HSE gives LiSrGdS3 (C2/m) a calculated Eg^dir of 2.74 eV.

r²SCAN predicts that Y3CAs (Cmcm) has an arsenic 4p band centre (filled states only, Fermi level at zero) of -3.04 eV.

HSE predicts that CaMnOS (P6_3mc) has a calculated band-gap energy of 3.72 eV.

r²SCAN gives orthorhombic Al2Mo3O12 a theoretical density of 3.42 g cm⁻³, an energy relative to competing phases of -28 meV/atom and a cohesive energy (E_coh) of 5.88 eV per atom.

r²SCAN predicts that Cu2MgO4 (R3m) (300 K) has a phonon frequency below which 50% of the heat is carried for a grain size of 100 nm of 92 1/cm and a phonon frequency below which 90% of the heat is carried for a grain size of 100 nm of 230 1/cm.

r²SCAN with HSE06 band edges predicts that Al substituting for Mg in ordered Mg0.75Zn0.25O (Pm-3m) (Δμ at the growth limit of lowest defect ΔHf) has a formation energy (charge +1, Fermi level at VBM) of -1.72 eV and a formation energy (charge 0, Fermi level at VBM) of 2.46 eV.

r²SCAN+rVV10 predicts that Sr6As2PI3 (C2/m) has a valence-band hole effective mass at an angle of 2° to a of 3.1 m_e, a mh* (∥ b) of 3.1 m_e and a mh* (2° from c*) of 4.3 m_e.

As measured, TiN (Fm-3m) has a Poisson's ratio of 0.25, a longitudinal speed of sound of 9.4 km/s (Brillouin scattering), a transverse speed of sound of 5.72 km/s (Brillouin scattering) and a Debye temperature of 650 K. GGA-PBEsol predicts that TiN has a maximum zone-centre vibrational frequency of the computational cell of 566.2 1/cm, a ν_VRH of 0.222, a polycrystalline longitudinal sound velocity of 10.21 km/s, a transverse elastic wave velocity in the polycrystal of 6.101 km/s and a Debye temperature ΘD from the average sound velocity of 956.2 K.

r²SCAN predicts that Sr2Ir12Si7 (P-6) has a rigidity modulus of 92.1 GPa, a Young modulus of 243 GPa, a Poisson's ratio σ of 0.32, a theoretical density of 13.9 g cm⁻³ and a bulk modulus −V(∂P/∂V) of 226 GPa.

r²SCAN+rVV10 predicts that Ag5Br4F2 (C2/m) has an interband contribution to ε2 at 3 eV of 0.95 and an interband contribution to ε2 at 5 eV of 2.9.

r²SCAN predicts that CsScGeSe4 (I-4) (gap: G0W0, wavelength: 589, thickness: 500) has a calculated Kane energy at the minimum direct band gap of 0.05 eV.

r²SCAN gives Ti3InO (Cmcm) a 1D u_rms(Ti) at 0 K of 0.042 Å, a 1D u_rms(In) at 0 K of 0.035 Å and a 1D u_rms(O) at 0 K of 0.053 Å.